DFT results

Within DFT (r2SCAN), Tb2Al3Ge4 in Cmce is found to have a CIE 1976 lightness of 83, a CIELAB a* of 0.00, a CIE 1976 b* coordinate of 1 and a CIELAB chroma of 1.

Within DFT (r2SCAN), Mn3NiAs2 in Pmc21 is found to have a largest magnetic moment from the spin density integrated over an atomic sphere of 3.95 Bohr magnetons and an E(best non-AM order) − E(best AM order) of -36 meV per magnetic atom.

P-type conduction in YAgSeS in P21 was studied in HSE06 + spin-orbit coupling, where its largest ratio of power factor to scattering time at 300 K equals 2.9 ×10¹⁰ W/(m K² s), its largest ratio of power factor to scattering time at 600 K equals 11 ×10¹⁰ W/(m K² s) and its largest ratio of power factor to scattering time at 900 K equals 26 ×10¹⁰ W/(m K² s).

Within r²SCAN+rVV10, Ca3In2As4 in Pnnm (at 300 K) is found to have a median vg (heat carriers, lowest-κ direction) of 1.6 km s⁻¹ and a median relaxation time τ of the heat carriers in the most thermally resistive direction of 9.7 ps.

orthorhombic lanthanum chromium oxide (at 300 K) was studied in r²SCAN+U, where its grain-interior phonon thermal conductivity parallel to a at 100 nm grain size equals 4.2 W/(m·K), its b-axis lattice thermal conductivity of a single 100 nm grain equals 3.4 W/(m·K) and its grain-interior phonon thermal conductivity parallel to c at 100 nm grain size equals 4.0 W/(m·K).

Hf2TiTe6 in P-3m1 (-1% biaxial strain in the (0001) plane) was studied in HSE12s+SOC, where its calculated E_gap equals 0.00 eV.

Within r²SCAN + spin-orbit coupling, ordered GaSb0.5P0.5 in P-4m2 is found to have a spin-orbit splitting energy Δ0 of the valence band of 0.45 eV, a SOC-induced valence-band spin splitting of 0.00 meV and a conduction-band spin splitting of 0.00 meV.

Within DFT (r2SCAN), Na2B29 in Imm2 is found to have a compression modulus of 171 GPa.